Formula & Space group & Case & expt. & Functional & Remark & Result \\
\hline
3R-niobium diselenide & No. 160 & two-dimensional (2D) nanosheet, 1L & - & PBE+D3(BJ) & - & cleaving energy 0.6 J/m^2 \\
C₂NbTa & No. 123 & - & - & DFT (r2SCAN) & - & ΔH_f -0.7 eV per atom \\
Cs₂HfO₄Sr & No. 7 & - & - & DFT (r2SCAN) & - & high-frequency dielectric constant 2.90; frequency of the lowest Γ-point optical mode 35 cm-1; wavenumber of the highest vibrational mode at the Brillouin zone center with TO–LO splitting 740 cm-1 \\
LuO₄Sb & No. 88 & - & - & r²SCAN+rVV10 & - & volume 12 Å³/atom \\
Mg₂P₂Sr & No. 164 & - & - & DFT (r2SCAN) & - & r2SCAN electronic dielectric constant 6.81 \\
stannous oxide (SnO) & No. 45 & - & SnO (P4/nmm): smallest direct gap = 2.5 eV & hybrid DFT (HSE06) & - & computed min. direct gap 2.92 eV \\
GaLiO₄Si & No. 82 & - & - & DFT (r2SCAN) & - & computed VBM–CBM gap 5.0 eV \\
CaNa₂Se₂ & No. 60 & - & - & r²SCAN+rVV10 & - & computed min. direct gap 2.86 eV \\
HfTa₂V₆ & No. 164 & - & - & DFT-PBE & - & net spin moment 0.0 μ_B/atom \\
rock-salt HfC & Fm-3m & +1% biaxial strain in the (001) plane, other dimensions held & - & DFT-PBEsol & - & lowest zone-center optical phonon frequency (negative if imaginary) 421.5 cm-1 \\
S₃SeSr₄ & No. 12 & - & - & r²SCAN+rVV10 & - & ρ 3.90 g/cm³; E_hull (compound itself excluded from the hull) 5 meV per atom; cohesive energy (E_coh) 4.92 eV per atom \\
Au₃S₂Tl & No. 164 & - & - & r²SCAN+rVV10 & - & m*_DOS,e 0.74 m_e; smallest principal value of the conduction-band effective mass tensor 0.23 m_e; effective electron mass m_n* in the direction of largest mass 0.76 m_e; interband spacing to the next-higher band at the electron band edge 2.08 eV; DOS effective mass m_d* for holes 1.62 m_e; smallest principal effective mass of holes 0.54 m_e \\
wurtz-stannite CdGeLi₂S₄ & - & - & - & DFT (r2SCAN) & - & ρ 3.18 g/cm³; E_hull (compound itself excluded from the hull) -11 meV per atom; cohesive energy (E_coh) 3.49 eV per atom \\
GeSi₂Sn (11-20) surface & No. 160 & H-terminated 4.1 Å slab & - & DFT-PBEsol & - & γ (relative to bulk and molecular H₂) 0.236 J/m^2 \\
AlBO3 & R-3 & - & - & DFT (r2SCAN) & - & ρ 3.16 g/cm³; E_hull (compound itself excluded from the hull) 198 meV per atom; cohesive energy (E_coh) 6.42 eV per atom \\
aluminum trichloride (AlCl₃) & No. 12 & +2.4% (001) biaxial strain & - & r²SCAN+D3(BJ)-ATM & - & static dielectric constant ε_0 6 \\
rock-salt ScAs & Fm-3m & - & - & DFT (r2SCAN) & - & electron-phonon coupling parameter 0.099; electron MFP at room temperature 31.26 nm \\
As₇Cs₂Li & No. 4 & - & - & r²SCAN+rVV10 & - & ρ 4.22 g/cm³; E_hull (compound itself excluded from the hull) -4 meV per atom; cohesive energy (E_coh) 2.92 eV per atom \\
CoFe₄GaO₈ & No. 10 & - & - & r²SCAN+U & - & ρ 5.31 g/cm³; E_hull (compound itself excluded from the hull) 21 meV per atom \\
F₆LiMg₂Rb & No. 162 & - & - & DFT (r2SCAN) & - & ρ 2.83 g/cm³; cohesive energy (E_coh) 4.62 eV per atom \\
Cs3LaBr6 & R-3c & - & - & DFT (r2SCAN) & - & net spin moment 0.0 μ_B/atom \\
yttrium thiophosphate (YPS₄) & No. 82 & at the lattice parameters of InPS₄ & - & DFT-PBEsol & without LO-TO splitting & maximum zone-center phonon frequency (no LO-TO splitting) 539 cm-1 \\
Al₂Li₃Nb₃O₁₂ & No. 146 & - & - & DFT (r2SCAN) & - & ΔH_f -2.9 eV per atom \\
Ba3Al2O6 & P-1 & - & - & DFT (r2SCAN) & - & net spin moment 0.0 μ_B/atom \\